compound & symmetry & case & functional & result \\
\hline
B2 CoGa & Pm$\bar{3}$m & at 9 GPa & GGA-PBEsol & density of states within about 0.2 eV of the Fermi energy 0.664 states/eV per atom; average Fermi velocity 2.773 10⁵ m/s; arithmetic mean of the Voigt and Reuss shear moduli 88.31 GPa; isotropic Young's modulus in the Voigt–Reuss–Hill (VRH) scheme 236.3 GPa; elastic stiffness c11 299.1 GPa; elastic stiffness c12 215.6 GPa \\
Ba3Ga4O9 & P-1 & - & r²SCAN & d$_{NN}$(Ga–O) 1.80 angstrom; d$_{NN}$(Ba–O) 2.50 angstrom \\
tetragonal KNpF$_{8}$ & P4/nmm & - & r²SCAN & zz component of the K electric-field-gradient tensor in its principal axis system 0.67 ×10²¹ V/m²; K quadrupolar asymmetry parameter η$_{Q}$ 0.00; magnitude of the K quadrupole coupling constant 0.975 MHz; highest nuclear quadrupole resonance frequency of potassium 0.488 MHz; zz component of the Np electric-field-gradient tensor in its principal axis system 65.2 ×10²¹ V/m²; Np quadrupolar asymmetry parameter η$_{Q}$ 0.00 \\
PbCdSSe & R3m & - & OFR2 & calculated electronic band gap 0.7 eV \\
Sc3SeI4Br3 & P3m1 & - & r2SCAN+rVV10 & calculated electronic band gap 2.0 eV \\
trigonal Ca$_{3}$Sc & P$\bar{3}$ & - & r²SCAN & crystallographic density D$_{x}$ 1.79 g/cm³; decomposition energy (negative if stable) 19 meV atom⁻¹; cohesive energy 2.55 eV atom⁻¹; DOS(E$_{F}$) 0.66 per eV per atom \\
C14H13N3O & P21 & - & r2SCAN+rVV10 & calculated smallest direct band-gap energy E$_{g}$,dir 2.84 eV \\
monoclinic CaMg$_{2}$Al$_{2}$N$_{4}$ & Cm & neutral Ca-on-Mg antisite defect (4-fold site), supercell of 27 atoms & HSE & calculated largest energy gap near the Fermi level 3.421 eV; calculated ε(lowest unoccupied) − ε(highest occupied) 3.421 eV \\
tetragonal Ti$_{4}$Co$_{8}$Sn$_{3}$Si & I4/mmm & - & r²SCAN & largest atom-resolved magnetic moment 1.22 μ_B; μ_0M_s 0.44 T; Fermi-level spin polarization magnitude 100 %; energy gain of the FM state over the most stable alternative spin configuration 120 meV per magnetic atom \\
cubic Cr$_{3}$B$_{7}$O$_{13}$I & F$\bar{4}$3c & at T = 300 K & r2SCAN+U & cubic force at classical thermal amplitudes (% of harmonic) 10; % of heat-carrying phonon scattering from 4ph processes 6; percent of lattice heat conduction due to interband phonon tunneling 18 \\
tetragonal Sr$_{2}$ScIr$_{4}$Sn$_{3}$ & P$\bar{4}$m2 & - & r²SCAN & average interband dielectric loss factor ε″ over the 800–2500 nm band 28 \\
NbPt2 & Immm & Pb substituting for Nb, 1 in 9 & optB88-vdW & density of states within about 0.4 eV of the Fermi energy 0.615 states/eV per atom \\
K$_{3}$As(10$\bar{1}$0) on Zn$_{2}$SnO$_{4}$(011) [spinel (111)] & - & - & r2SCAN+rVV10 with HSE06 band edges & valence band offset E$_{v}$(K$_{3}$As) − E$_{v}$(Zn$_{2}$SnO$_{4}$) 2.48 eV; conduction band offset E$_{c}$(K$_{3}$As) − E$_{c}$(Zn$_{2}$SnO$_{4}$) 0.40 eV \\
Zr8Re & R-3 & - & r²SCAN & ΔH$_{f}$ -0.1 eV atom⁻¹ \\
G-phase MnAl$_{12}$ & - & Al vacancy migration, path: the easiest & r2SCAN on a learned potential's paths & migration energy barrier 0.62 eV \\
Hg2Pt2Ga & C2/c & - & r²SCAN & minimum distance from Pt to any other atom 2.442 angstrom \\